- Y₃Fe₂Co₇ [R3̄m, No. 166]: r2SCAN Y 4d PDOS at EF (states/eV/Y atom) 0.42, Fe 3d PDOS at EF (states/eV/Fe atom) 0.36, Co 3d PDOS at EF (states/eV/Co atom) 0.60